{"compound": "B₂NP", "space_group": "R3m, #160", "method": "PET-OMat-S (machine-learned potential)", "cell volume V (hexagonal axes, 12 atoms) [Å³]": 105.6}
{"compound": "Ga₃Te₄", "space_group": "Fd3̄m, #227", "method": "DFT-r2SCAN", "cell volume V [Å³]": 1615, "number of formula units Z": 8}
{"compound": "Au₃Ge₂P₄", "space_group": "C2/c, #15", "method": "DFT-r2SCAN", "cell volume V [Å³]": 704.5, "number of formula units Z": 4, "volume per atom [Å³]": 19.57}
{"compound": "Sc₃RuLiAg", "space_group": "I4/mmm, #139", "method": "DFT-PBEsol", "cell volume V (Z = 4) [Å³]": 437.4, "volume per atom [Å³]": 18.23}
{"compound": "triuranium octoxide (U₃O₈)", "space_group": "P3̄1m, #162", "method": "MACE-MPA-0 (machine-learned potential)", "cell volume V (11 atoms) [Å³]": 155.8}
{"compound": "Mg₂Zn₃S₂Te₃", "space_group": "Imm2, #44", "method": "DFT-PBEsol", "cell volume V [Å³]": 515.5, "number of formula units Z": 2}
{"compound": "VW", "space_group": "Cmmm, #65", "method": "MACE-MPA-0 (machine-learned potential)", "cell volume V [Å³]": 59.72, "number of atoms in the cell": 4}
{"compound": "Cs₂SrZn₂Se₂S₂", "space_group": "C2/m, #12", "method": "PET-OMAD-S+D3(BJ) (machine-learned potential)", "cell volume V [Å³]": 483.7, "number of atoms in the cell": 18}